First-principles data

Sr2Fe3O4Cl2 [I4/mmm] was studied in DFT-r2SCAN, where its unit cell volume equals 371.1 Å³ and its number of formula units Z equals 2. Within DFT-PBEsol, tetragonal YNbO4 [I41/a] is found to have a unit cell volume (24 atoms) of 290.7 Å³. Within DFT-PBEsol, HfPdBi [P-62m, hexagonal] is found to have a unit cell volume of 183.2 Å³ and a number of formula units Z of 3. Within optB86b-vdW, W2Ti2GeSi7 [P4mm, tetragonal] is found to have a unit cell volume (12 atoms) of 169.1 Å³. Within WC, Ta2Ga [I4/mmm, tetragonal] is found to have a unit cell volume (Z = 2) of 100.6 Å³. Within r2SCAN-L, carobbiite (KF) is found to have a unit cell volume of 149.6 Å³ and a number of atoms in the cell of 8. Mn3Si4 [I4/mmm, tetragonal] was studied in DFT-PBEsol, where its unit cell volume (14 atoms) equals 151.9 Å³ and its volume per atom equals 10.85 Å³. Within DFT-PBEsol, InGa3As2Sb2 [Pm, monoclinic] is found to have a unit cell volume of 215.3 Å³, a number of formula units Z of 1 and a volume per atom of 26.92 Å³.